Within PET-MAD-S 1.6 (machine-learned potential), K2ZrWS6 (#123) is found to have a unit cell volume (10 atoms) of 233.0 Å³ and a volume per atom of 23.30 Å³.
Within PET-OMAD-S (machine-learned potential), SnSi3 (#156) is found to have a cell volume V (4 atoms) of 93.00 Å³.